(1 1 -1)-oriented V3W6Mo2 surface in C2/m, no. 12
functional: r2SCAN
surface formation energy: 3.70 J/m2

TiVMoCo in F-43m, (110) surface, 6.3 Å film
functional: PBEsol
surface formation energy: 2.84 J/m2

(1 1 -1)-oriented monoclinic FePO4 surface
functional: r2SCAN+U
surface formation energy: 0.59 J/m2

Sr3Pd2P3 in Cmcm, (010) surface
functional: r2SCAN
surface formation energy: 0.71 J/m2

(10-12)-oriented Hf2Pd3Zn surface in P-3m1, no. 164
functional: r2SCAN
surface formation energy: 1.48 J/m2

(0 0 1)-oriented Li6Au surface in Cmcm, no. 63
functional: PBEsol
surface formation energy: 0.57 J/m2

(0 2 1)-oriented CaNdAlO4 surface in Cmcm, no. 63
functional: r2SCAN+rVV10
surface formation energy: 1.74 J/m2

(0 1 0)-oriented monoclinic RhBi2 surface, 6.8 Å thick film
functional: PBEsol
surface formation energy: 0.85 J/m2

(1 1 0)-oriented MgGa2SnN4 surface in I-42m, no. 121
functional: r2SCAN+rVV10
surface formation energy: 2.07 J/m2

ScFePd2 in I4/mmm, (301) surface
functional: r2SCAN
surface formation energy: 1.54 J/m2

(0 1 1)-oriented Li4La3Pt4 surface in Immm, no. 71
functional: r2SCAN
surface formation energy: 0.82 J/m2

(1 1 0)-oriented Aurivillius-phase SrBi2Nb2O9 surface in Cmc21, no. 36, O-terminated, with Bi, O and NbO beneath
functional: r2SCAN
surface formation energy: 1.01 J/m2

(0 0 1)-oriented ordered Mg0.5Hg0.5O surface in C2/c, no. 15, O-terminated, with MgHg beneath
functional: r2SCAN
surface formation energy: 0.43 J/m2

(0 1 0)-oriented CdSnO3 surface in P21/m, no. 11, 8.1 Å thick film
functional: LDA
remark: doubtful: it includes the strain energy of another functional's geometry
surface formation energy: 1.43 J/m2

(1 3 1)-oriented CaMg5Se6 surface in C2/m, no. 12, CaMg5Se5-terminated, with Se beneath
functional: r2SCAN
surface formation energy: 0.39 J/m2

(1 0 -1)-oriented Cs2KHgInTeS3 surface in P21/c, no. 14
functional: r2SCAN
surface formation energy: 0.14 J/m2

(1 0 0)-oriented spinel Zn2SiO4 surface
functional: r2SCAN
surface formation energy: 0.96 J/m2

(11-21)-oriented AuGaTe surface in P-3m1, no. 164
functional: r2SCAN
remark: perhaps lowered by a distortion
surface formation energy: 0.14 J/m2

(1 0 0)-oriented ordered Hf0.75Ti0.25N surface in Pm-3m, no. 221
functional: r2SCAN
surface formation energy: 1.62 J/m2

(1 1 1)-oriented Pt5ZnAl2 surface in Cmmm, no. 65
functional: r2SCAN
surface formation energy: 1.91 J/m2

(5 1 1)-oriented Ca3Zr2O7 surface in Cmcm, no. 63
functional: r2SCAN
surface formation energy: 1.25 J/m2

(10-11)-oriented Bi10Se3 surface in R-3m, no. 166, Se-terminated, with Bi and Bi beneath
functional: r2SCAN+rVV10
surface formation energy: 0.57 J/m2

YRhGa3Ge in I4mm, (118) surface
functional: r2SCAN
surface formation energy: 1.11 J/m2

(11-20)-oriented Ba2AuO2I surface in R-3m, no. 166, 10.8 Å thick film
functional: revTPSS
remark: doubtful: it includes the strain energy of another functional's geometry
surface formation energy: 0.39 J/m2